Simulation summary

NaHg2GaS4 (space group I-42m) / DFT-HSE06 / unit cell volume: 393.4 Å³ / number of formula units Z: 2
LaVO2S (space group P4/mmm) / DFT-PBE (remark: not the ground state) / unit cell volume (Z = 1): 74.09 Å³ / volume per atom: 14.82 Å³
Lu3NiC4 (space group Immm) / DFT-r2SCAN / unit cell volume: 199.8 Å³ / number of atoms in the cell: 16
HfTaNbC3 (space group P3m1) / MACE-MPA-0 (machine-learned potential) / unit cell volume: 69.82 Å³ / number of formula units Z: 1 / volume per atom: 11.64 Å³
half-Heusler TiCoSb / DFT-PBEsol / unit cell volume: 196.9 Å³ / number of formula units Z: 4 / volume per atom: 16.41 Å³
pyrochlore Pb2Gd2O7 / DFT-r2SCAN / unit cell volume (Z = 8): 1242 Å³ / volume per atom: 14.11 Å³
LaLuAl2O6 (space group Pmn21) / DFT-r2SCAN / unit cell volume (20 atoms): 210.0 Å³
Pb4HfZrSn2O12 (space group Amm2) / DFT-PBEsol / unit cell volume: 559.0 Å³ / number of formula units Z: 2
ordered Ga0.4Al0.6P (space group Imm2) / DFT-r2SCAN / unit cell volume (20 atoms): 408.0 Å³ / volume per atom: 20.40 Å³
SrRh2InSn (space group P4/nmm) / DFT-r2SCAN / unit cell volume (Z = 2): 221.7 Å³ / volume per atom: 22.17 Å³
AlGa2P2As (space group Imm2) / PET-MAD-S 1.6 (machine-learned potential) / unit cell volume: 253.7 Å³ / number of formula units Z: 2
Ag4SiCO6 (space group Pm) / DFT (LDA) / unit cell volume (Z = 1): 141.9 Å³ / volume per atom: 11.82 Å³
LiFeSn2O6 (space group R3) / DFT-HSE06 (remark: not the ground state) / unit cell volume (hexagonal axes, Z = 3): 333.2 Å³
TiPd2Mg (space group P4/mmm) / DFT-PBEsol / unit cell volume: 62.67 Å³ / number of atoms in the cell: 4 / volume per atom: 15.67 Å³
Bi3NbO7 (space group C2221) / r2SCAN+rVV10 / unit cell volume (Z = 4): 646.8 Å³
In4Sb3N (space group P-43m) / TPSS / unit cell volume: 237.6 Å³ / number of atoms in the cell: 8
FeSi-type RuSi (space group P213) / DFT-r2SCAN / unit cell volume: 104.4 Å³ / number of formula units Z: 4
BeSe (space group C2/m) / r2SCANh / unit cell volume (Z = 8): 311.5 Å³
PbHfN2 (space group P4/nmm) / DFT-PBEsol / unit cell volume (8 atoms): 126.2 Å³
bcc Fe (space group Im-3m) / MS2 / unit cell volume (2 atoms): 22.10 Å³ / volume per atom: 11.05 Å³
MgHg3SeTe3 (space group Cm) / r2SCAN-L / unit cell volume: 545.9 Å³ / number of formula units Z: 2
ThReAl (space group Imm2) / r2SCAN+rVV10 / unit cell volume: 237.5 Å³ / number of formula units Z: 4
NbW2VC4 (space group Cmm2) / PET-OMat-S (machine-learned potential) / unit cell volume (16 atoms): 168.7 Å³
GeBiSbS4 (space group I-4m2) / DFT-PBEsol / unit cell volume: 327.1 Å³ / number of atoms in the cell: 14